RhPtCu4 (space group P4/mmm) by DFT-PBEsol -> cell volume V 74.34 Å³, number of atoms in the cell 6, volume per atom 12.39 Å³
FePd5N (space group Cmmm) by DFT-r2SCAN -> volume of the unit cell (14 atoms) 190.7 Å³
Bi2Si4O11 (space group P4_2/m, tetragonal) by DFT-HSE06 -> unit cell volume 575.6 Å³, number of atoms in the cell 34
Cu2ZnSiSe2Te2 (space group Fmm2) by HISS -> conventional cell volume (Z = 4) 763.6 Å³
CoRhAs2 (space group Pmn21) by vdW-DF3-opt2 -> conventional cell volume (8 atoms) 117.2 Å³
MnFe5Co2 (space group Cmm2, orthorhombic) by DFT-PBEsol -> volume of the unit cell (Z = 2) 172.9 Å³, volume per atom 10.81 Å³
Mg2CdZn2S5 (space group I-4m2, tetragonal) by SevenNet-0 (machine-learned potential) -> unit cell volume 450.0 Å³, number of formula units Z 2
c-boron monoarsenide by DFT-PBEsol -> unit-cell volume (Z = 4) 108.5 Å³
MgB2Ge2 (space group Pnnm) by DFT-PBE -> unit-cell volume 163.6 Å³, number of formula units Z 2, volume per atom 16.36 Å³
Mn3Ni5 (space group Cmmm) by PET-OMat-S (machine-learned potential) -> volume of the conventional unit cell 187.7 Å³, number of atoms in the cell 16
Al2SSe2 (space group Immm, orthorhombic) by DFT-r2SCAN -> unit-cell volume 198.7 Å³, number of atoms in the cell 10, volume per atom 19.87 Å³
PtNi3Si4 (space group R3, rhombohedral) by DFT-PBE -> volume of the unit cell (hexagonal axes, 24 atoms) 298.3 Å³
D022 TaPd3 by AM05 -> volume of the unit cell 118.9 Å³, number of formula units Z 2
Mn2FeCo5Ni12 (space group Pm, monoclinic) by MEAM (force field) -> unit cell volume 223.6 Å³, number of formula units Z 1
Sn7ZnO8 (space group Cm, monoclinic) by rev-vdW-DF2 -> unit cell volume 546.7 Å³, number of formula units Z 2
LiRhSe2 (space group P-3m1) by DFT-r2SCAN -> unit-cell volume 71.91 Å³, number of atoms in the cell 4
MgGeAs2 (space group Pna21) by BLYP+D3 -> cell volume V 404.0 Å³, number of formula units Z 4
TaMoSi3C5 (space group R3m, rhombohedral) by DFT-PBEsol -> cell volume V (hexagonal axes, Z = 3) 345.9 Å³
NaNi2In2 (space group P-1, triclinic) by r2SCAN+rVV10 -> unit-cell volume (5 atoms) 97.30 Å³
SrS2 (space group Immm) by OFR2 -> cell volume 155.4 Å³, number of formula units Z 2
Ca7Ag16CuTe16 (space group Cm) by HSEsol -> cell volume (80 atoms) 2114 Å³
Na6SbBi (space group P-6m2) by PW91 -> conventional cell volume 248.2 Å³, number of atoms in the cell 8, volume per atom 31.03 Å³
gallium monoselenide (GaSe) (space group Amm2, orthorhombic) by rev-vdW-DF2 -> unit cell volume (Z = 8) 398.5 Å³
Cd4Zn2SSe5 (space group P3m1) by Stillinger-Weber (force field) -> conventional cell volume (12 atoms) 305.4 Å³, volume per atom 25.45 Å³